DFT-r2SCAN run on Al3Rh2La2 [C2/m] finished: C11 = 120 GPa, C12 = 76.1 GPa, C13 = 60.4 GPa, C22 = 147 GPa, C23 = 69.5 GPa, C33 = 145 GPa